Calculated properties

## monoclinic CoNb₂(P₂O₇)₃ (P2₁/c)
r2SCAN+U results
valence band edge splitting ΔEv between spin channels: 0.67 eV
E_CBM(opposite spin) − E_CBM: 0.02 eV

## Ti7S12 (P-1)
DFT-r2SCAN results
compression modulus: 63 GPa

## monoclinic Fe₂SbBr₈ (C2/m)
r2SCAN+U+rVV10 results
mean atoms-in-molecules (AIM) charge on Fe: 1.25 e
mean atoms-in-molecules (AIM) charge on Sb: 1.48 e
mean atoms-in-molecules (AIM) charge on Br: -0.50 e

## MgCd2MnTe4 (Pmm2)
r2SCAN+rVV10 results
mean atoms-in-molecules (AIM) charge on Mg: 1.60 e
mean atoms-in-molecules (AIM) charge on Cd: 0.61 e
mean atoms-in-molecules (AIM) charge on Mn: 0.98 e
mean atoms-in-molecules (AIM) charge on Te: -0.95 e

## orthorhombic Na₃BaSr₂Sb₃ (Amm2), temperature: 300 K
r2SCAN+rVV10 results
median mean free path (MFP) of heat-conducting phonons: 26 nm
median phonon group velocity (heat-carrying modes): 2.0 km s⁻¹
median τph (heat carriers): 13 ps

## orthorhombic TaCuZnGa (Pmmm)
DFT-r2SCAN results
CIE 1976 lightness: 70
CIELAB red-green coordinate a*: 0.00
CIELAB yellow-blue coordinate b*: -6
C*: 6

## MgMnGa2N4 (Pmn21), (010) surface
DFT-r2SCAN results
vacuum work function: 4.0 eV

## monoclinic CuCd₂GaS₄ (Cm)
DFT-r2SCAN results
remark: may be too low, without LO-TO splitting
phonon cutoff frequency: 360 1/cm

## rhombohedral CsRbK₂ZnSb₂ (R3m)
DFT-r2SCAN results
V/N: 47 Å^3/atom

## monoclinic Ba₂ZnO₃ (C2/c), Li at the Zn position, in the growth regime where the defect forms most readily
r2SCAN with HSE06 band edges results
remark: further charges may be stable
energy of formation for net charge -1 with the electron chemical potential at the VBM: 1.64 eV

## HfZr12Zn3 (P4/mmm)
DFT-r2SCAN results
V/N: 21 Å^3/atom

## C12H8CuN5S2 (P-1)
r2SCAN+rVV10 results
K/G: 2.42
longitudinal wave velocity: 3.40 km s⁻¹
shear sound velocity: 1.75 km s⁻¹
average sound speed v_avg: 1.96 km s⁻¹
T_Debye: 259 K
minimum lattice thermal conductivity κ_min: 0.76 W/m·K

## monoclinic K₂NaBP₂ (C2/m), hole carriers
HSE06 with spin–orbit coupling results
S at carrier concentration 1e+18 cm⁻³ and T = 300 K: 602 μV/K
S at carrier concentration 1e+19 cm⁻³ and T = 300 K: 405 μV/K
S at carrier concentration 1e+20 cm⁻³ and T = 300 K: 217 μV/K
S at carrier concentration 1e+21 cm⁻³ and T = 300 K: 58 μV/K

## orthorhombic Hf₂CoGe (Amm2)
DFT-r2SCAN results
net spin moment: 0.0 μB per atom

## GaAl3P3Sb (Cm)
DFT-PBEsol results
lowest ω_opt(Γ) (< 0 if imaginary): 54.88 1/cm

## orthorhombic Ca₅Ga₂Sb₆ (Pbam)
r2SCAN+rVV10 results
shear modulus: 27.1 GPa
modulus of elasticity: 67.4 GPa
Poisson's ratio: 0.24
density: 4.76 g/cc
inverse volume compressibility: 43.7 GPa
universal anisotropy: 0.15
experiment: shear modulus = 23.5 GPa (speed of sound), density = 4.7 g/cm³ (orthorhombic, from X-ray cell), bulk modulus = 40.9 GPa (speed of sound)